With r²SCAN+rVV10, we obtain for RbPuGeS<sub>4</sub> (space group P-1) a magnetic moment per atom of 0.71 μ_B/atom. With DFT (r2SCAN), we obtain for Zr<sub>10</sub>Ga<sub>3</sub>Sb<sub>3</sub> (space group P-62m) a magnetic moment per atom of 0.00 μ_B/atom. Calculations on NiIr (space group I41/amd) with DFT (r2SCAN) yield a magnetic moment per atom of 0.00 μ_B/atom. With DFT (r2SCAN), we obtain for La<sub>3</sub>Mg (space group P4/mmm) a magnetic moment per atom of 0.00 μ_B/atom.